First-principles data

At the r2SCAN level, TaCo4Al3 [I4/mmm] shows a N(EF) including spin-orbit coupling of 0.25 per eV per atom and a cohesive energy per atom with spin-orbit coupling (SOC) of 5.10 eV/atom.